Calculations on SbSO₄F [P2₁/m] with r2SCAN+rVV10 yield a formation energy of -1.61 eV/atom.

With PBE, we obtain for Gd2CSe [R-3m] a formation energy of -1.12 eV/atom.

With r2SCAN, we obtain for LiBe₂GaS₄ (lithium beryllium gallium sulfide) [I4̄2m] a formation energy of -1.16 eV/atom.

Calculations on TiW2 [I4/mmm] with PBEsol yield a formation energy of -0.06 eV/atom.

Calculations on KZnGaCl4 [Pnma] with r2SCAN yield a formation energy of -1.47 eV/atom.

With r2SCAN+rVV10, we obtain for IrGeP [Pmn2₁] a formation energy of -0.54 eV/atom.

With PBE, we obtain for Zr₂FeB₂ (zirconium iron boride) [P4/mbm] a formation energy of -0.61 eV/atom.

Calculations on ZrBeB (zirconium beryllium boride) [P6₃/mmc] with r2SCAN yield a formation energy of -0.63 eV/atom.

With r2SCAN, we obtain for Sr₂MnGaO₅ (strontium manganese gallium oxide) [Cmc2₁] a formation energy of -2.57 eV/atom.

Calculations on Mg₂P₂Se₆ [R3̄] (without spin polarization) with r2SCAN+rVV10 yield a formation energy of -0.73 eV/atom.

Calculations on potassium dodecahydro-closo-dodecaborate (K₂B₁₂H₁₂) [Ama2] (without spin polarization) with r2SCAN yield a formation energy of -0.40 eV/atom.

With r2SCAN, we obtain for the Ti-Fe-Co-Sn compound TiFeCo₄Sn₂ [P4/mmm] a formation energy of -0.20 eV/atom.

With r2SCAN+rVV10, we obtain for Sr₂HgAs₂ (strontium mercury arsenide) [Pmmn] a formation energy of -1.06 eV/atom.

With LDA, we obtain for D022 niobium trialuminide a formation energy of -0.44 eV/atom.

Calculations on YPd₂Ge₂ (yttrium palladium germanide) [I4/mmm] with r2SCAN yield a formation energy of -0.84 eV/atom.

With r2SCAN+rVV10, we obtain for Ba2Eu2P2O [I4/mmm] a formation energy of -1.88 eV/atom.

Calculations on scandium bromide (ScBr₃) [P3̄1m] with r2SCAN+D4 yield a formation energy of -1.96 eV/atom. When ScBr3 (R-3) is measured, the formation enthalpy is -711.8 kJ/mol (298 K).

Calculations on TcMoS₂Br₂ [Imm2] with r2SCAN yield a formation energy of -0.76 eV/atom.

Calculations on CuPtO₂ (copper platinum oxide) [Pmmm] with r2SCAN yield a formation energy of -0.61 eV/atom.

With r2SCAN+D4, we obtain for spinel CdY₂S₄ a formation energy of -1.97 eV/atom.

With PBE, we obtain for TiZr₂NbN₄ (titanium zirconium niobium nitride) [P6̄m2] (remark: doubtful: it includes the strain energy of another functional's geometry) a formation energy of -1.70 eV/atom.

Calculations on Ti₃CdN (titanium cadmium nitride) [Pm3̄m] with PBEsol yield a formation energy of -0.93 eV/atom.

With r2SCAN, we obtain for Ca2CuAlSi2 [P-6m2] a formation energy of -0.44 eV/atom.

Calculations on CsNaAc₂O₄ (cesium sodium actinium oxide) [R3m] with r2SCAN yield a formation energy of -2.72 eV/atom.

With r2SCAN+U, we obtain for FeK₂IO₆ [R3̄m] a formation energy of -1.29 eV/atom.

Calculations on the Hf-Ga compound HfGa₂ [P6/mmm] with PET-MAD-S 1.6 (machine-learned potential) (remark: doubtful: it relaxed to a cell whose proportions differ from the given one's by over 8%) yield a formation energy of -0.35 eV/atom.

With PET-OMAD-S (machine-learned potential), we obtain for Y₂ScGaN₄ (yttrium scandium gallium nitride) [R3̄m] a formation energy of -1.44 eV/atom.

With PBE, we obtain for Fe2MnGa [Fm-3m] a formation energy of -0.07 eV/atom.

With r2SCAN, we obtain for the Ca-Al compound CaAl₆ [Pm3̄m] a formation energy of 0.43 eV/atom.

With r2SCAN, we obtain for δ1-molybdenum mononitride a formation energy of -0.41 eV/atom. Experiment gives MoN (phase not stated) a formation enthalpy of -70 kJ/mol, or -0.363 eV/atom.

Calculations on Pd₄Se (palladium selenide) [P4̄2₁c] with r2SCAN yield a formation energy of -0.17 eV/atom.

With r2SCAN, we obtain for ordered InSb₀.₂₅As₀.₇₅ [Pmm2] a formation energy of -0.34 eV/atom.